{"compound": "VSnSbO6", "space_group": "P-31c", "method": "HSE", "max abs(m) in V atomic spheres [Bohr magnetons]": 1.54}
{"compound": "PaOCl", "space_group": "C2/m", "method": "HSE", "max abs(m) in Pa atomic spheres [Bohr magnetons]": 0.79}